Task: estimate the DFT (PBEsol) result for PtNiGeSi (P4mm).
Answer: unit-cell volume 54.68 Å³, number of atoms in the cell 4 and volume per atom 13.67 Å³

Q: What does PET-OMAD-S (machine-learned potential) give for TaNbCN (R3m)?
A: The unit-cell volume (hexagonal axes) is 129.7 Å³ and the number of atoms in the cell is 12.

Task: estimate the BEEF-vdW result for TiFeSi (Ima2).
Answer: unit-cell volume 467.3 Å³ and number of formula units Z 12

Task: estimate the DFT (PBEsol) result for Na3As-type trirubidium antimonide.
Answer: unit-cell volume (8 atoms) 381.1 Å³

Q: What does DFT (PBEsol) give for Ta7V6 (R-3m)?
A: The unit-cell volume (hexagonal axes, 39 atoms) is 611.1 Å³.

Task: estimate the DFT (PBEsol) result for BiAl3O6 (R3).
Answer: unit-cell volume (hexagonal axes) 300.1 Å³ and number of formula units Z 3

Q: What does non-SCC DFTB (tight binding) give for alpha-quartz SiO2 (P3221)?
A: The unit-cell volume is 110.6 Å³ and the number of atoms in the cell is 9.

Q: What does DFT (r2SCAN) give for Pd3PtHg2Te6 (C2/m)?
A: The unit-cell volume is 607.1 Å³ and the number of formula units Z is 2.